We ran r2SCAN+rVV10 on a Zn(0001) coating on Ta3N5(110) and found that its spacing is 2.11 Å. When Nb3W (No. 223) (+3.38% shear strain between [001] and [110]) is calculated with MN12-SX, the density of states within about 0.2 eV of the Fermi level is 0.861 states/eV per atom. When TaMo3 (No. 71) (+2% uniaxial strain along [001], other dimensions held) is calculated with optB88-vdW, the theoretical band gap is 0.00 eV. When Ni3Ge(110) [Pm-3m] deposited on YTaO4(001) [P2/c] is calculated with r2SCAN+rVV10, the shortest distance across is 1.88 Å and the interface dipole is -0.258 eV. When TaMo2Fe9 (R-3m) is calculated with DFT (r2SCAN), the states at the Fermi level is 0.80 per eV per atom. When ZrH2(101) [I4/mmm] deposited on Co2FeAl(100) [Fm-3m] is calculated with r2SCAN+rVV10, the work of separation is 3.70 J/m², the shortest distance across is 1.61 Å and the contact potential is -0.29 eV. We ran DFT (PBEsol) on PtAu2 (No. 12) (-1.2% uniaxial strain along [100]) and found that its theoretical band gap is 0.00 eV. We ran DFT (r2SCAN) on CoPd2S4 (No. 74) and found that its mean Bader basin volume (Co) is 9.2 Å³, its mean Bader basin volume (Pd) is 16.9 Å³ and its mean Bader basin volume (S) is 18.6 Å³.